In<sub>6</sub>Al<sub>2</sub>PtO<sub>8</sub> (Fm-3m)
functional: DFT (LDA)
volume of the conventional unit cell: 953.3 Å³
number of formula units Z: 4